Computed values

At the r²SCAN+rVV10 level, Zr2SiAs3 in P-4m2 shows a total spin moment of 0.00 μB per formula unit.

At the r²SCAN+rVV10 level, MoWS4 in No. 187 shows a total spin moment of 0.00 μB per formula unit.

According to r²SCAN, Co3Fe2Mn in No. 123 has a total spin moment of 14.00 μB per formula unit.

According to r²SCAN, Mg2CuF6 in No. 136 has a total spin moment of 0.00 μB per formula unit.

At the r²SCAN level, CaMo16O44 in R-3 (remark: the magnetic order is undecided) shows a total spin moment of 2.00 μB per formula unit.

At the GGA-PBE level, Fe2MnS4 in No. 82 shows a total spin moment of 4.99 μB per formula unit.

According to r²SCAN+rVV10, MnMg2N2 in No. 72 has a total spin moment of 0.00 μB per formula unit.

At the r²SCAN level, Rb7O3F in No. 63 shows a total spin moment of 0.00 μB per formula unit.

At the r²SCAN level, CaHgOBr2 in C2/m shows a total spin moment of 0.00 μB per formula unit.

According to r²SCAN, Sr2Ti6O11N2 in Cm has a total spin moment of 0.00 μB per formula unit.

According to r²SCAN, Ga2Pt7Co3 in No. 164 has a total spin moment of 0.00 μB per formula unit.

According to PBE+U, MnTiSr2O6 in No. 123 (remark: not the ground state) has a total spin moment of 3.10 μB per formula unit.

At the HSE level, InCd2LiTe4 in No. 31 shows a total spin moment of 0.00 μB per formula unit.

At the r²SCAN level, NpCuBiO6 in No. 163 shows a total spin moment of 0.00 μB per formula unit.

According to r²SCAN, TlInO2 in P63/mmc has a total spin moment of 0.00 μB per formula unit.

According to r²SCAN+rVV10, Tl2AuLa in No. 139 has a total spin moment of 0.00 μB per formula unit.

According to TPSS, NiIrSrBaO6 in No. 216 (remark: another spin order may be lower) has a total spin moment of 5.00 μB per formula unit.

At the r²SCAN+U level, Ni2P2O7 in Fdd2 shows a total spin moment of 0.00 μB per formula unit.

At the LDA level, Al2Fe3Si in No. 164 shows a total spin moment of 0.00 μB per formula unit.

At the r²SCAN level, CrTi2Ge6 in No. 21 shows a total spin moment of 0.00 μB per formula unit.

According to r²SCAN+rVV10, Mg3Te2Se in No. 9 has a total spin moment of 0.00 μB per formula unit.

According to r²SCAN, InMg2Sm3 in No. 164 (remark: 4f moments left out) has a total spin moment of 0.00 μB per formula unit.

According to MS2, Be5CuZr3 in No. 189 has a total spin moment of 0.00 μB per formula unit.

According to r²SCAN, Mn2PmO6 in No. 162 (remark: 4f moments left out) has a total spin moment of 5.00 μB per formula unit.